We ran PBE0 on trigonal MgBaO2 (P3121, no. 152) and found that its E_form is -2.66 eV atom⁻¹.
We ran r²SCAN on Mg2MnRh9 (P4/mmm) and found that its E_form is -0.20 eV atom⁻¹.
We ran r2SCAN+rVV10 on trigonal Nb2AuSe4 (P3m1, no. 156) and found that its mean Bader charge on gold atoms is 0.11 e, its mean Bader charge on niobium atoms is 1.44 e and its mean Bader charge on selenium atoms is -0.75 e.
When triclinic C14H12N2O (P-1, no. 2) is calculated with r2SCAN+rVV10, the E above hull is 208 meV/atom, the cohesive energy of the solid is 5.17 eV atom⁻¹ and the crystal density is 1.42 g/cm^3.
When cubic FeCaBa2O6 (Fm-3m, no. 225) (temp. 300 K) is calculated with r2SCAN+U, the phonon frequency below which 50% of the heat is carried is 46 cm^-1 and the phonon frequency below which 90% of the heat is carried is 163 cm^-1.
We ran LDA on tetragonal Ga2PtFe (P4/mmm, no. 123) (in the FeNiGa2 lattice) and found that its theoretical bandgap energy is 0.00 eV.
When tetragonal ZnPdBaGe2 (I-4m2, no. 119) is calculated with r²SCAN, the real permittivity ε′ at 633 nm is 5.7 and the imaginary permittivity ε″ at 633 nm is 17.
When orthorhombic S (Cmcm, no. 63) is calculated with vdW-DF3-opt1 (remark: without LO-TO splitting), the maximum zone-center phonon frequency (no LO-TO splitting) is 705 cm^-1. In experiments on S (orthorhombic (rhombic), Fddd), the highest zone-centre phonon is 477 cm⁻¹ (100 K, Raman-active Ag internal mode, Raman scattering).